First-principles data

r2SCAN predicts that Pd4Ti3Si4 (space group #71) has a Drude plasma frequency of 1.43 eV, a root mean square (RMS) electron velocity on the Fermi surface of 2.33 ×10⁵ m/s, a ρ0 × λ of 65.5 ×10⁻¹⁶ Ω m², a plasma frequency along the direction where it is lowest of 1.24 eV, a highest plasma frequency ωp in any direction of 1.62 eV and a ρ × λ (best axis) of 52.7 ×10⁻¹⁶ Ω m².

r2SCAN predicts that AlGa4In (space group #12) has a Drude plasma frequency of 7.01 eV, a root mean square (RMS) electron velocity on the Fermi surface of 11.2 ×10⁵ m/s, a ρ0 × λ of 11.9 ×10⁻¹⁶ Ω m², a plasma frequency along the direction where it is lowest of 5.76 eV, a highest plasma frequency ωp in any direction of 7.60 eV and a ρ × λ (best axis) of 10.2 ×10⁻¹⁶ Ω m².

r2SCAN predicts that Al2Fe15Zr2 (space group #166) has a Drude plasma frequency of 3.03 eV, a root mean square (RMS) electron velocity on the Fermi surface of 2.71 ×10⁵ m/s, a ρ0 × λ of 18.4 ×10⁻¹⁶ Ω m², a plasma frequency along the direction where it is lowest of 2.78 eV, a highest plasma frequency ωp in any direction of 3.49 eV and a ρ × λ (best axis) of 15.5 ×10⁻¹⁶ Ω m².

r2SCAN gives ZnPd5Se (space group #123) a Drude plasma frequency of 2.97 eV, a root mean square (RMS) electron velocity on the Fermi surface of 4.60 ×10⁵ m/s, a ρ0 × λ of 29.2 ×10⁻¹⁶ Ω m², a plasma frequency along the direction where it is lowest of 2.59 eV, a highest plasma frequency ωp in any direction of 3.61 eV and a ρ × λ (best axis) of 22.0 ×10⁻¹⁶ Ω m².